Calculated properties

Task: estimate the DFT (r2SCAN) result for MnGa2SeS3 (P1).
Answer: centroid of the Mn-projected phonon DOS 162 cm^-1, centroid of the Ga-projected phonon DOS 180 cm^-1, centroid of the Se-projected phonon DOS 153 cm^-1 and centroid of the S-projected phonon DOS 256 cm^-1

Task: estimate the DFT (r2SCAN) result for AgAl3As2Se2 (P-4m2).
Answer: centroid of the Ag-projected phonon DOS 72 cm^-1, centroid of the Al-projected phonon DOS 302 cm^-1, centroid of the As-projected phonon DOS 179 cm^-1 and centroid of the Se-projected phonon DOS 148 cm^-1

Task: estimate the r2SCAN+rVV10 result for Cd2SnAs4 (Pnma).
Answer: centroid of the Cd-projected phonon DOS 92 cm^-1, centroid of the Sn-projected phonon DOS 134 cm^-1 and centroid of the As-projected phonon DOS 164 cm^-1

Task: estimate the r2SCAN+rVV10 result for BaS3 (barium trisulfide) (Aea2).
Answer: centroid of the Ba-projected phonon DOS 83 cm^-1 and centroid of the S-projected phonon DOS 220 cm^-1

Task: estimate the r2SCAN+U result for NiInGaF6 (P312).
Answer: centroid of the Ni-projected phonon DOS 230 cm^-1, centroid of the In-projected phonon DOS 52 cm^-1, centroid of the Ga-projected phonon DOS 251 cm^-1 and centroid of the F-projected phonon DOS 299 cm^-1

Task: estimate the DFT (r2SCAN) result for Chevrel-phase Mo3Te4.
Answer: centroid of the Mo-projected phonon DOS 191 cm^-1 and centroid of the Te-projected phonon DOS 113 cm^-1

Q: What does r2SCAN+U give for Ba3Nb2VO9 (P-3m1)?
A: The centroid of the Ba-projected phonon DOS is 109 cm^-1, the centroid of the Nb-projected phonon DOS is 255 cm^-1, the centroid of the V-projected phonon DOS is 267 cm^-1 and the centroid of the O-projected phonon DOS is 396 cm^-1.

Q: What does DFT (r2SCAN) give for Cs3PuO4(OH)2·3H2O (C2/c)?
A: The centroid of the Cs-projected phonon DOS is 61 cm^-1, the centroid of the Pu-projected phonon DOS is 155 cm^-1, the centroid of the O-projected phonon DOS is 356 cm^-1 and the centroid of the H-projected phonon DOS is 1662 cm^-1.

Q: What does DFT (r2SCAN) give for TaO2 (tantalum dioxide) (I41/a)?
A: The centroid of the Ta-projected phonon DOS is 176 cm^-1 and the centroid of the O-projected phonon DOS is 450 cm^-1.

Task: estimate the DFT (r2SCAN) result for Cr4SnSe8 (F-43m).
Answer: average phonon frequency 168 cm^-1, Debye temperature from the mean lattice vibrational frequency 323 K, largest phonon DOS gap 14 cm^-1, ZPVE 31.3 meV atom⁻¹ and specific heat at constant volume at 298 K 0.318 J/g·K

Q: What does r2SCAN+rVV10 give for In2BiAs (I-42d)?
A: The average phonon frequency is 119 cm^-1, the Debye temperature from the mean lattice vibrational frequency is 228 K, the largest phonon DOS gap is 32 cm^-1, the ZPVE is 22.1 meV atom⁻¹ and the specific heat at constant volume at 298 K is 0.188 J/g·K.

Q: What does DFT (r2SCAN) give for NaZnAs (P4/nmm)?
A: The centroid of the Na-projected phonon DOS is 148 cm^-1, the centroid of the Zn-projected phonon DOS is 127 cm^-1 and the centroid of the As-projected phonon DOS is 144 cm^-1.